Task: estimate the HISS+SOC result for YZr2 (space group R-3m).
Answer: cell volume V (hexagonal axes, 9 atoms) 240.6 Å³

Task: estimate the DFT-PBEsol result for InAlPSb (space group P3m1).
Answer: cell volume V 108.9 Å³ and number of formula units Z 1

Q: What does DFT-r2SCAN give for ZnHfO3 (space group R3c)?
A: The volume of the conventional unit cell (hexagonal axes, Z = 6) is 346.2 Å³.

Q: What does DFT-r2SCAN give for HfAgB (space group Cmcm, no. 63)?
A: The unit-cell volume is 168.1 Å³ and the number of atoms in the cell is 12.

Task: estimate the r²SCAN+rVV10 result for K2MnPo2 (space group Ibam).
Answer: unit-cell volume (Z = 4) 758.4 Å³

Q: What does r²SCAN+rVV10 give for PdNb2Te6 (space group C2/m, no. 12)?
A: The cell volume V (Z = 2) is 491.6 Å³.

Task: estimate the DFT-PBE result for BaCu2As2 (space group I4/mmm, no. 139).
Answer: cell volume 211.7 Å³ and number of atoms in the cell 10

Task: estimate the r²SCANh result for Cu16Zn8TiSi7Te16S16 (space group P2, no. 3).
Answer: volume of the conventional unit cell (64 atoms) 1409 Å³

Task: estimate the PET-MAD-S 1.6 (machine-learned potential) result for Fr2Ga2As2O (space group C2/m, no. 12).
Answer: unit-cell volume (Z = 2) 392.9 Å³

Task: estimate the DFT-r2SCAN result for CrAgSe4 (space group P2/m, no. 10).
Answer: unit-cell volume (Z = 1) 135.3 Å³

Task: estimate the DFT-PBEsol result for MgCrF6 (space group R-3, no. 148).
Answer: conventional cell volume (hexagonal axes) 303.9 Å³ and number of formula units Z 3

Task: estimate the DFT-PBE result for Sr2Co2As3 (space group C2/m, no. 12).
Answer: unit cell volume (Z = 4) 613.5 Å³

Task: estimate the SCAN result for ZrW2O8 (space group P213).
Answer: unit cell volume 775.3 Å³ and number of atoms in the cell 44

Q: What does DFT-PBE give for VFe6Ge6 (space group P6/mmm, no. 191)?
A: The unit-cell volume is 174.3 Å³, the number of atoms in the cell is 13 and the volume per atom is 13.41 Å³.

Task: estimate the PBE+D2 result for C (carbon) (space group Fd-3m, no. 227).
Answer: conventional cell volume 45.27 Å³ and number of atoms in the cell 8

Task: estimate the DFT-r2SCAN result for MgPtO3 (space group Cmcm, no. 63).
Answer: conventional cell volume 203.0 Å³ and number of atoms in the cell 20

Q: What does DFT-r2SCAN give for CsKAu2 (space group Amm2, no. 38)?
A: The volume of the unit cell is 293.4 Å³, the number of atoms in the cell is 8 and the volume per atom is 36.67 Å³.

Q: What does DFT-PBEsol give for Ni4Au (space group C2/m, no. 12)?
A: The conventional cell volume (Z = 2) is 120.3 Å³.

Q: What does DFT (LDA) give for Zn2GeSe3 (space group P3m1, no. 156)?
A: The cell volume V (Z = 1) is 145.3 Å³.

Q: What does DFT-HSE06 give for Zn4SeS3 (space group R3m)?
A: The volume of the unit cell (hexagonal axes, 24 atoms) is 497.5 Å³.

Q: What does r²SCAN+U give for Cs2AgCoF6 (space group I4/mmm)?
A: The conventional cell volume (20 atoms) is 339.4 Å³.

Task: estimate the DFT-PBEsol result for Ge5Si (space group P3m1, no. 156).
Answer: volume of the unit cell 134.6 Å³, number of formula units Z 1 and volume per atom 22.44 Å³

Task: estimate the WC result for WS2 (space group Fd-3m).
Answer: unit cell volume 809.8 Å³ and number of atoms in the cell 48

Task: estimate the optB88-vdW result for GaAs (gallium(III) arsenide) (space group Cmc21, no. 36).
Answer: volume of the unit cell 192.7 Å³ and number of formula units Z 4